[r2SCAN meta-GGA] ZrNiAl2 (R-3m): formation energy = -0.64 eV per atom
[r²SCAN with HSE06 band edges] W2Li2O7 (P-1, no. 2), lithium interstitial (Li_i): unpaired electrons (charge +1) = 0.00, unpaired electrons (charge 0) = 1
[r²SCAN with HSE06 band edges] baddeleyite (ZrO2), iron interstitial defect (Fe_i), in the growth that favours it most (remark: further charges may be stable): formation energy with Fermi level at valence band top (charge +4) = -6.41 eV, formation energy with Fermi level at valence band top (charge +3) = -5.76 eV, formation energy with Fermi level at valence band top (charge +2) = -3.59 eV, formation energy with Fermi level at valence band top (charge +1) = -0.30 eV, formation energy with Fermi level at valence band top (charge 0) = 3.79 eV, formation energy with Fermi level at valence band top (charge -1) = 8.21 eV
[r²SCAN+rVV10] Bi2ScSe4 (R-3m, no. 166): volume = 26.4 Å³ per atom
[PET-OMat-S (machine-learned potential)] Sr4Mg3Zn2 (C2/m): lowest optical phonon at the zone centre (negative if imaginary) = 53.78 cm⁻¹
[r²SCAN shifted to the HSE06 gap] TcPbO4Cl (Pmn2_1, no. 31): onset of direct absorption at 1 per μm = 3.92 eV, calculated onset above band gap = 0.19 eV, onset of direct absorption at 10 per μm = 3.96 eV, direct absorption at 589 nm = 0.00 per μm, efficiency of an ideal solar cell 0.5 μm thick by direct absorption = 0.1 %
[r²SCAN+U] Fe2TiO5 (Cmcm): vibrational free energy (50 K) = 69 meV/atom, vibrational free energy (100 K) = 68 meV/atom, vibrational free energy (200 K) = 61 meV/atom, vibrational free energy (298 K) = 46 meV/atom, vibrational free energy (600 K) = -34 meV/atom, vibrational free energy (1000 K) = -195 meV/atom
[r2SCAN meta-GGA] PdCoSc2 (Fm-3m, no. 225): volume = 16.9 Å³ per atom
[r²SCAN+rVV10] Bi5PdBa2 (I4mm, no. 107): resistivity times mean free path along worst axis = 35.2 ×10⁻¹⁶ Ω m²
[r2SCAN meta-GGA] LaZn9Al2 (I41/amd): resistivity times mean free path along worst axis = 28.3 ×10⁻¹⁶ Ω m²
[r²SCAN+rVV10] amorphous In73Si14W13 oxide (remark: a learned potential made the glass): density = 6.38 g/cm³
[HSE06 with spin–orbit coupling] BaP8 (P-1, no. 2), electron transport: highest power factor over relaxation time (300 K) = 9.1 ×10¹⁰ W/(m K² s), highest power factor over relaxation time (600 K) = 21 ×10¹⁰ W/(m K² s)